First-principles data

- ordered ZnSe₀.₈S₀.₂ [R3m, rhombohedral]: derived from G0W0@HSE06 band gap increase from HSE06 to G0W0 0.54 eV
- NaAgF₂ [R-3m, rhombohedral]: derived from G0W0@HSE06 band gap increase from HSE06 to G0W0 1.86 eV